First-principles data

Task: estimate the r²SCAN result for Cr4CP3 in C2 (at 8 GPa).
Answer: longest distance from Cr to its first shell of neighbours 2.437 Å and change in volume -5.238 %